DFT results

r2SCAN+D3(BJ)-ATM predicts that lanthanum diselenide (LaSe2) (Immm, no. 71) has a cell volume of 351.8 Å³, a number of atoms in the cell of 12 and a volume per atom of 29.32 Å³.

r2SCAN-L predicts that yttrium hafnium boride (YHf2B6) (P6/mmm, no. 191) has a unit cell volume of 94.81 Å³ and a number of atoms in the cell of 9.

MACE-MPA-0 (machine-learned potential) predicts that Sr4Ir2Pt2C3N (Fmmm, no. 69) has a conventional cell volume of 970.7 Å³ and a number of formula units Z of 4.

PBE predicts that HoNbBS (P6_3mc, no. 186) has a unit-cell volume of 133.4 Å³, a number of formula units Z of 2 and a volume per atom of 16.67 Å³.

BLYP predicts that intermetallic Ti3Ir2Ga3 (P-62m, no. 189) has a cell volume V (8 atoms) of 134.7 Å³ and a volume per atom of 16.83 Å³.

r2SCAN gives silver iridium fluoride (AgIrF7) (C2, no. 5) a cell volume V (36 atoms) of 595.4 Å³.

r2SCAN predicts that Li4GeIrO6 (C2) has a cell volume V of 211.9 Å³ and a number of atoms in the cell of 24.

r2SCAN gives BaZnC2O6 (R-3m, no. 166) a unit-cell volume (hexagonal axes, Z = 3) of 367.1 Å³ and a volume per atom of 12.24 Å³.

PBEsol predicts that O3-sodium nickel oxide (R-3m, no. 166) has a conventional cell volume (hexagonal axes) of 116.8 Å³ and a number of formula units Z of 3.

PBEsol gives manganese antimonide (MnSb) (Cmcm, no. 63) a unit-cell volume (Z = 4) of 150.4 Å³ and a volume per atom of 18.81 Å³.

HSE06 gives Ni2Mo2Si3Ge (P4mm, no. 99) a unit cell volume of 103.1 Å³, a number of formula units Z of 1 and a volume per atom of 12.89 Å³.

r2SCAN gives hafnium zirconium silicide (HfZrSi4) (Amm2, no. 38) a unit cell volume of 197.8 Å³, a number of formula units Z of 2 and a volume per atom of 16.48 Å³.

r2SCAN+SOC gives Rb6Au4BrCl (I4/mmm, no. 139) a unit-cell volume (24 atoms) of 813.8 Å³.

HSE06 predicts that ScTaGa (P4/nmm) has a volume of the unit cell of 116.8 Å³ and a number of formula units Z of 2.

LDA gives HfRhNiCu (Pmmm) a volume of the unit cell of 52.83 Å³ and a number of atoms in the cell of 4.

r2SCAN gives molybdenum disilicide (MoSi2) (Fm-3m, no. 225) a unit cell volume (12 atoms) of 198.2 Å³ and a volume per atom of 16.51 Å³.